Calculated properties

α-SrBr2 was studied in r2SCAN+rVV10 (remark: without LO-TO splitting), where its highest-frequency Γ mode without LO–TO splitting equals 165 1/cm. Within DFT (r2SCAN), Mg5PdAu2In2 (P4/mbm) is found to have a real part of the dielectric function at 633 nm of -26 and an imaginary part of the dielectric constant at a wavelength of 633 nm of 15.